Task: estimate the r2SCAN+rVV10 shifted to the HSE06 gap result for triclinic C11H8CdClN3S [P-1, No. 2].
Answer: static refractive index n(0) 1.88, ε_inf 3.52, 589 nm refractive index 1.94, long-wavelength Δn 0.374, birefringence at 589 nm 0.444 and Abbe number 17

Q: What does r2SCAN shifted to the HSE06 gap+SOC give for TlPbScCl6 [P-31c]?
A: The static refractive index n(0) is 1.91, the ε_inf is 3.64, the 589 nm refractive index is 1.97, the long-wavelength Δn is 0.069, the birefringence at 589 nm is 0.081 and the Abbe number is 21.

Task: estimate the r2SCAN+U shifted to the HSE06 gap result for monoclinic Bi2FeGaO6 [Cm, No. 8].
Answer: static refractive index n(0) 2.29, ε_inf 5.22, 589 nm refractive index 2.38, long-wavelength Δn 0.121, birefringence at 589 nm 0.140 and Abbe number 17

Task: estimate the r2SCAN+U shifted to the HSE06 gap result for orthoferrite EuFeO3 [Pnma, No. 62].
Answer: static refractive index n(0) 2.39, ε_inf 5.72, 589 nm refractive index 2.73, long-wavelength Δn 0.046, birefringence at 589 nm 0.119 and direct absorption onset at α = 1 μm⁻¹ 2.47 eV

Task: estimate the r2SCAN+U shifted to the HSE06 gap result for tetragonal Mg2MoO4 [P4_122, No. 91].
Answer: static refractive index n(0) 2.03, ε_inf 4.10, 589 nm refractive index 2.15, long-wavelength Δn 0.119, birefringence at 589 nm 0.176 and direct absorption onset at α = 1 μm⁻¹ 2.10 eV

Q: What does r2SCAN shifted to the HSE06 gap give for monoclinic BiSb3O9 [P2_1/m, No. 11]?
A: The static refractive index n(0) is 2.07, the ε_inf is 4.29, the 589 nm refractive index is 2.13, the long-wavelength Δn is 0.087, the birefringence at 589 nm is 0.094 and the Abbe number is 26.

Q: What does r2SCAN+rVV10 shifted to the HSE06 gap give for orthorhombic LiHI [Immm, No. 71]?
A: The static refractive index n(0) is 1.71, the ε_inf is 2.92, the 589 nm refractive index is 1.74, the long-wavelength Δn is 0.026, the birefringence at 589 nm is 0.027 and the Abbe number is 30.

Q: What does r2SCAN+rVV10 shifted to the HSE06 gap give for triclinic C17H15IO2S [P-1, No. 2]?
A: The static refractive index n(0) is 1.91, the ε_inf is 3.65, the 589 nm refractive index is 2.00, the long-wavelength Δn is 0.541, the birefringence at 589 nm is 0.691 and the Abbe number is 11.

Q: What does r2SCAN+rVV10 shifted to the HSE06 gap give for monoclinic LiSr2YTe4 [P2/m, No. 10]?
A: The static refractive index n(0) is 2.54, the ε_inf is 6.47, the 589 nm refractive index is 2.82, the long-wavelength Δn is 0.077, the birefringence at 589 nm is 0.129 and the direct absorption onset at α = 1 μm⁻¹ is 2.67 eV.

Task: estimate the r2SCAN+rVV10 shifted to the HSE06 gap result for rhombohedral KTlAg2Br6 [R3, No. 146].
Answer: static refractive index n(0) 2.21, ε_inf 4.88, 589 nm refractive index 2.08, long-wavelength Δn 0.004, birefringence at 589 nm 0.004 and direct absorption onset at α = 1 μm⁻¹ 1.43 eV

Task: estimate the r2SCAN+rVV10 shifted to the HSE06 gap result for monoclinic ScPS4 [P2_1/c, No. 14].
Answer: static refractive index n(0) 2.41, ε_inf 5.80, 589 nm refractive index 2.54, long-wavelength Δn 0.197, birefringence at 589 nm 0.243 and Abbe number 13

Q: What does r2SCAN+rVV10 shifted to the HSE06 gap give for trigonal CsMgAsCl6 [P312, No. 149]?
A: The static refractive index n(0) is 1.83, the ε_inf is 3.36, the 589 nm refractive index is 1.89, the long-wavelength Δn is 0.016, the birefringence at 589 nm is 0.021 and the Abbe number is 19.

Task: estimate the r2SCAN+U shifted to the HSE06 gap result for rhombohedral Cs3Zn2CoF9 [R-3m, No. 166].
Answer: static refractive index n(0) 1.56, ε_inf 2.42, 589 nm refractive index 1.57, long-wavelength Δn 0.006, birefringence at 589 nm 0.006 and Abbe number 76

Task: estimate the r2SCAN+U shifted to the HSE06 gap result for Li4FeRuO6 [C2].
Answer: static refractive index n(0) 2.29, ε_inf 5.25, 589 nm refractive index 2.51, long-wavelength Δn 0.191, birefringence at 589 nm 0.308 and direct absorption onset at α = 1 μm⁻¹ 2.54 eV

Q: What does r2SCAN+rVV10 shifted to the HSE06 gap give for orthorhombic Ca4AsNTe [Cmcm, No. 63]?
A: The static refractive index n(0) is 2.59, the ε_inf is 6.70, the 589 nm refractive index is 2.90, the long-wavelength Δn is 0.064, the birefringence at 589 nm is 0.117 and the direct absorption onset at α = 1 μm⁻¹ is 1.85 eV.

Q: What does r2SCAN+U shifted to the HSE06 gap give for CeMnPuO6 [P42nm]?
A: The static refractive index n(0) is 2.28, the ε_inf is 5.18, the 589 nm refractive index is 2.42, the long-wavelength Δn is 0.363, the birefringence at 589 nm is 0.416 and the direct absorption onset at α = 1 μm⁻¹ is 2.48 eV.